First-principles data

According to r²SCAN, averaged at 300 K, kesterite copper zinc silicon selenide has an average hole effective mass of 0.89 m₀. At the r²SCAN, averaged at 300 K level, monoclinic SrCa(TeO$_{3}$)$_{2}$ (P2$_{1}$/c) shows an average hole effective mass of 1.50 m₀.